First-principles data

With r²SCAN, we obtain for TmTaO4 [P2/c] (remark: 4f moments left out) a total magnetization per formula unit of 0.00 μ_B.